[MS2] CaB3O3(OH)5·4H2O (P21/c): formation energy = -1.55 eV atom⁻¹